Computed values

Task: estimate the r2SCAN result for Ba2InGaO5 (space group Imma).
Answer: magnetic moment per formula unit 0.00 μB

Task: estimate the r2SCAN result for TiKSb (space group P4/nmm) (remark: the magnetic order is undecided).
Answer: magnetic moment per formula unit 2.00 μB

Task: estimate the r²SCAN+rVV10 result for NbInGa6Sb8 (space group F-43m).
Answer: magnetic moment per formula unit 0.00 μB

Q: What does r²SCANh give for Ag16InAl15Se8S24 (space group P1)?
A: The magnetic moment per formula unit is 0.00 μB.

Task: estimate the r²SCAN+rVV10 result for CdCu<sub>2</sub>SiSe<sub>4</sub> (space group Pc).
Answer: magnetic moment per formula unit 0.00 μB

Task: estimate the TM result for Co3Cu2In (space group C2/m) (remark: another spin order may be lower).
Answer: magnetic moment per formula unit 4.57 μB

Task: estimate the PBE result for AlFeY<sub>2</sub>O<sub>6</sub> (space group P4/mmm) (remark: doubtful; another spin order may be lower).
Answer: magnetic moment per formula unit 2.23 μB

Task: estimate the r²SCAN+rVV10 result for TiHg2 (space group P6/mmm).
Answer: magnetic moment per formula unit 0.00 μB

Task: estimate the r²SCAN+rVV10 result for Mn<sub>2</sub>OsO<sub>6</sub>H<sub>3</sub> (space group P6<sub>3</sub>cm) (remark: the magnetic order is undecided).
Answer: magnetic moment per formula unit 7.00 μB

Task: estimate the PBEsol result for VTi<sub>2</sub>HfO<sub>8</sub> (space group Cmm2) (remark: another spin order may be lower).
Answer: magnetic moment per formula unit 1.00 μB

Task: estimate the r²SCAN+rVV10 result for Cs3Au2Br11 (space group P21/c).
Answer: magnetic moment per formula unit 0.00 μB

Task: estimate the r²SCAN+D4 result for Cu8AlTa21Se43 (space group P3).
Answer: magnetic moment per formula unit 0.00 μB

Task: estimate the r2SCAN result for Ir<sub>3</sub>Sb<sub>2</sub>Te<sub>9</sub> (space group Cmcm).
Answer: magnetic moment per formula unit 0.00 μB

Task: estimate the PBEsol result for LiY2Si2 (space group P4/mbm).
Answer: magnetic moment per formula unit 0.00 μB

Task: estimate the PBE result for RuCl2F2 (space group R-3).
Answer: magnetic moment per formula unit 0.00 μB

Q: What does r2SCAN give for ZrNbP (space group Pnma)?
A: The magnetic moment per formula unit is 0.00 μB.

Q: What does r2SCAN give for Ga<sub>3</sub>Pt<sub>4</sub>TaY<sub>2</sub> (space group P-4m2)?
A: The magnetic moment per formula unit is 0.62 μB.

Task: estimate the r2SCAN result for CuRh<sub>2</sub>Y<sub>3</sub> (space group P4/mmm).
Answer: magnetic moment per formula unit 0.00 μB

Task: estimate the PBEsol+SOC result for RuTiK<sub>2</sub>F<sub>6</sub> (space group Fm-3m) (remark: doubtful; another spin order may be lower).
Answer: magnetic moment per formula unit 1.98 μB

Q: What does r²SCAN+D3 give for Ti2N (space group R-3m)?
A: The magnetic moment per formula unit is 0.00 μB.

Task: estimate the r2SCAN result for Sc<sub>2</sub>CSe (space group P6<sub>3</sub>/mmc).
Answer: magnetic moment per formula unit 0.00 μB

Q: What does r2SCAN give for MoHfSi (space group F-43m)?
A: The magnetic moment per formula unit is 0.00 μB.

Task: estimate the HSEsol result for Nd3Ni13B2 (space group P6/mmm) (remark: in its own antiferromagnetic order; 4f moments left out).
Answer: magnetic moment per formula unit 0.00 μB

Task: estimate the r2SCAN result for Cs2MgSn (space group Cmcm).
Answer: magnetic moment per formula unit 0.00 μB

Q: What does r2SCAN give for Sr2AlNbO6 (space group Fm-3m)?
A: The magnetic moment per formula unit is 0.00 μB.

Q: What does r²SCAN+rVV10 give for RbAlMoI7 (space group C2/m)?
A: The magnetic moment per formula unit is 0.00 μB.

Q: What does r2SCAN give for ScNi2Ge (space group Pnma)?
A: The magnetic moment per formula unit is 0.00 μB.

Q: What does PBE give for Fe4Mn3Pt (space group P4/mmm) (remark: another spin order may be lower)?
A: The magnetic moment per formula unit is 14.74 μB.

Task: estimate the r²SCAN+rVV10 result for Co2PtNi (space group P4/mmm).
Answer: magnetic moment per formula unit 5.07 μB

Q: What does r2SCAN give for In<sub>2</sub>NaO<sub>4</sub> (space group Fd-3m)?
A: The magnetic moment per formula unit is 1.00 μB.

Task: estimate the r2SCAN result for Rh<sub>3</sub>K<sub>2</sub>S<sub>6</sub> (space group P-31m).
Answer: magnetic moment per formula unit 0.00 μB

Q: What does r²SCAN+rVV10 give for NbCu<sub>2</sub>PN<sub>4</sub> (space group Pc)?
A: The magnetic moment per formula unit is 0.00 μB.